DFT results

formula & symmetry & method & result \\
\hline
ordered Sc$_{0.75}$Ga$_{0.25}$N & P4/mmm & DFT-PBEsol & volume of the unit cell 86.31 Å³; number of atoms in the cell 8 \\
Ni$_2$Ru$_3$ & Immm & DFT-r2SCAN & volume of the unit cell (10 atoms) 124.3 Å³ \\
Ba3GeO & Pnma & DFT-r2SCAN & volume of the unit cell (Z = 4) 621.2 Å³ \\
BaCuO$_3$ & Pm$\bar{3}$m & r2SCAN+rVV10 & volume of the unit cell 61.00 Å³; number of formula units Z 1 \\
HfCr$_2$N & Cmmm & DFT-PBEsol & volume of the unit cell 96.17 Å³; number of atoms in the cell 8; volume per atom 12.02 Å³ \\
ScTiSbO6 & Pbcn & r2SCAN+rVV10 & volume of the unit cell (36 atoms) 399.6 Å³; volume per atom 11.10 Å³ \\
K$_4$SbP$_2$ & Cmcm & DFT-PBE & volume of the unit cell (Z = 4) 955.5 Å³; volume per atom 34.13 Å³ \\
UCs$_{2}$I$_{4}$Br$_{2}$ & I4/mmm, No. 139 & DFT-r2SCAN & volume of the unit cell (18 atoms) 821.5 Å³; volume per atom 45.64 Å³ \\
LuAl$_3$ & P6$_3$/mmc & DFT-r2SCAN & volume of the unit cell (Z = 2) 147.3 Å³; volume per atom 18.41 Å³ \\
alpha-cristobalite SiO$_2$ & P4$_1$2$_1$2 & DFT-PBE & volume of the unit cell 184.4 Å³; number of atoms in the cell 12; volume per atom 15.36 Å³ \\
MnFePd$_3$Ni$_3$ & P4mm & DFT-r2SCAN & volume of the unit cell (Z = 1) 103.1 Å³ \\
InGaVF$_6$ & P312 & r2SCAN+U & volume of the unit cell 147.0 Å³; number of atoms in the cell 9 \\
CdZn$_2$S$_3$ & R3m & MACE-MPA-0 (machine-learned potential) & volume of the unit cell (hexagonal axes, 18 atoms) 398.5 Å³ \\
Pt2Ge5 & C2/c & DFT-r2SCAN & volume of the unit cell 497.3 Å³; number of formula units Z 4 \\
YbCN$_2$ & R$\bar{3}$m & DFT-r2SCAN & volume of the unit cell (hexagonal axes, 12 atoms) 169.7 Å³; volume per atom 14.14 Å³ \\
Sc$_2$SbTe & R3m & DFT (LDA) & volume of the unit cell (hexagonal axes) 288.9 Å³; number of formula units Z 3; volume per atom 24.08 Å³ \\